Computed values

Hf-Rh-Pd compound Hf6Rh5Pd (Immm)
functional: r2SCAN meta-GGA
volume of the unit cell (Z = 2): 417.8 Å³

cesium rhodium neptunium sulfide CsRhNp2S4 (Cmcm)
functional: r2SCAN meta-GGA
volume of the unit cell (32 atoms): 801.0 Å³

Ba-Sr-Cu compound Ba3SrCu4 (P3m1)
functional: r²SCAN+rVV10
volume of the unit cell: 269.4 Å³
number of formula units Z: 1

gold indium antimonide Au2In3Sb2 (Fmm2)
functional: DFT (PBEsol)
volume of the unit cell: 639.5 Å³
number of formula units Z: 4

NaCuH2O2 (C2)
functional: DFT-LDA
volume of the unit cell (12 atoms): 101.6 Å³

tungsten silicide WSi (P4/nmm)
functional: r2SCAN meta-GGA
volume of the unit cell (4 atoms): 55.88 Å³
volume per atom: 13.97 Å³

InAlPAs (Pmm2)
functional: PET-MAD-S 1.6 (machine-learned potential)
volume of the unit cell: 96.89 Å³
number of formula units Z: 1
volume per atom: 24.22 Å³

BS4 (I41/amd)
functional: r²SCAN+rVV10
volume of the unit cell (20 atoms): 429.2 Å³

Hf-Zr-Al compound Hf3Zr3Al2 (R32)
functional: r2SCAN meta-GGA
volume of the unit cell (hexagonal axes): 501.4 Å³
number of formula units Z: 3

Mn-Fe-Co compound MnFe2Co3 (Cmmm)
functional: MEAM (force field)
volume of the unit cell (12 atoms): 137.1 Å³

cubic perovskite LiBaF3
functional: r2SCAN meta-GGA
volume of the unit cell: 63.10 Å³
number of atoms in the cell: 5

MgMnNi4 (F-43m)
functional: r2SCAN meta-GGA
volume of the unit cell: 297.4 Å³
number of formula units Z: 4

cobalt titanium sulfide Co3TiS5 (C2/m)
functional: r²SCAN+rVV10
volume of the unit cell: 2156 Å³
number of atoms in the cell: 144

Pt4Si3Ge (Pm)
functional: HSE06 hybrid DFT
volume of the unit cell: 122.1 Å³
number of atoms in the cell: 8

cesium gold oxide CsAuO2 (Immm)
functional: r²SCANh
volume of the unit cell (Z = 4): 392.6 Å³
volume per atom: 24.54 Å³

NiAs-type TiTe
functional: DFT-LDA
volume of the unit cell: 80.92 Å³
number of atoms in the cell: 4
volume per atom: 20.23 Å³